1. KSbS2 (C2/c): hybrid DFT (HSE06) net moment 0.00 μB/formula unit
2. RbLiMnO3 (#2): r2SCAN+U net magnetic moment 0.00 μB/formula unit